Calculated properties

Ni$_{16}$USi$_{7}$O$_{32}$ (space group No. 215) by r2SCAN+U (remark: the magnetic order is undecided) → magnetic moment 2.00 μB/formula unit
Co$_{2}$PtNi (space group No. 139) by LDA (VWN) (remark: another spin order may be lower) → total spin moment 4.50 μB per formula unit